formula	symmetry	theory	result
LiLa4AuO8	Cmmm	PET-OMat-S (machine-learned potential)	volume of the unit cell (Z = 2) 418.6 Å³
Tl4In4ICl3Br4	I4mm	PBE	volume of the unit cell 1062 Å³; number of formula units Z 2; volume per atom 33.18 Å³